Computed values

AgGeF5 in C2/c / DFT (r2SCAN) / unit cell volume: 396.8 Å³ / number of atoms in the cell: 28
As8 B16 P7 Sb1 in I4̄ / r2SCANh / unit cell volume: 827.5 Å³ / number of atoms in the cell: 64
Sc4Pt3 in P4/mmm / DFT (PBEsol) / unit cell volume (7 atoms): 134.7 Å³ / volume per atom: 19.24 Å³
Al5 Sb3 Te3 in Pmm2 / DFT (r2SCAN) / unit cell volume (11 atoms): 342.0 Å³ / volume per atom: 31.09 Å³
Ba2 O6 Pb1 Ti1 in Fm3̄m / DFT (PBEsol) / unit cell volume: 557.8 Å³ / number of atoms in the cell: 40
Hg1 K2 Te2 in Ibam / DFT (PBE) / unit cell volume: 804.8 Å³ / number of atoms in the cell: 20 / volume per atom: 40.24 Å³
Au1 Gd1 Pb1 Te3 in Cmcm / r2SCAN+rVV10 / unit cell volume: 711.4 Å³ / number of formula units Z: 4 / volume per atom: 29.64 Å³
Ga1 In1 Se1 Te1 in R3m / r2SCAN+D3(BJ) / unit cell volume (hexagonal axes): 358.0 Å³ / number of formula units Z: 3
Nb1 Pt2 Se6 in C2/m / rev-vdW-DF2 / unit cell volume (Z = 2): 408.6 Å³
alpha-NbO2 in I41/a / hybrid DFT (HSE06) / unit cell volume: 1116 Å³ / number of atoms in the cell: 96
PtRh5Al6 in Cmmm / DFT (r2SCAN) / unit cell volume: 321.9 Å³ / number of formula units Z: 2
Ge1 Pb2 Sn1 in P3m1 / DFT (LDA) / unit cell volume: 256.7 Å³ / number of formula units Z: 2